With DFT (r2SCAN), we obtain for NaH5P2O6 (space group Cc) a cell volume V (Z = 4) of 570.6 Å³.
With DFT-PBE, we obtain for KFe2As2 (space group I4/mmm) a cell volume V (Z = 2) of 199.0 Å³.
Calculations on Al3BN4 (space group P-43m) with DFT-PBEsol yield a cell volume V of 73.86 Å³, a number of formula units Z of 1 and a volume per atom of 9.233 Å³.
Calculations on Sc3BiS2 (space group Immm) with DFT-PBEsol yield a cell volume V (12 atoms) of 241.3 Å³.
With PET-MAD-S 1.6 (machine-learned potential), we obtain for Mg3Y3CuSi2 (space group P-62m) a cell volume V of 191.8 Å³ and a number of atoms in the cell of 9.
Calculations on Ag2S (space group Pn-3m) with PET-OMAD-S (machine-learned potential) yield a cell volume V (Z = 2) of 152.0 Å³.
Calculations on Al2PAs (space group R3m) with DFT (r2SCAN) yield a cell volume V (hexagonal axes) of 260.4 Å³ and a number of atoms in the cell of 12.
With MACE-MPA-0 (machine-learned potential), we obtain for WC (space group P6_3mc) a cell volume V of 96.56 Å³ and a number of formula units Z of 4.
With SevenNet-l3i5 (machine-learned potential), we obtain for Ba3ZrSn2O9 (space group P4/mmm) a cell volume V of 224.0 Å³ and a number of formula units Z of 1.
With HISS+SOC, we obtain for MoPtSi (space group Cmmm) a cell volume V (12 atoms) of 171.7 Å³ and a volume per atom of 14.31 Å³.
Calculations on LaSbTe (space group Pnma) with r²SCAN+rVV10 yield a cell volume V of 375.4 Å³ and a number of formula units Z of 4.
With DFT-PBE, we obtain for Ga4Sb3P (space group P-43m) a cell volume V (8 atoms) of 220.0 Å³.
With DFT (r2SCAN), we obtain for Al3RhGa2 (space group Immm) a cell volume V of 191.1 Å³ and a number of atoms in the cell of 12.
With PET-MAD-S 1.6 (machine-learned potential), we obtain for Hg5S4Se (space group R3m) a cell volume V (hexagonal axes) of 805.6 Å³, a number of atoms in the cell of 30 and a volume per atom of 26.85 Å³.
Calculations on Li3Fe2O8 (space group C2) with DFT-PBE yield a cell volume V of 340.1 Å³ and a number of atoms in the cell of 26.
With r²SCAN+rVV10, we obtain for barytocalcite BaCa(CO3)2 a cell volume V (20 atoms) of 261.6 Å³.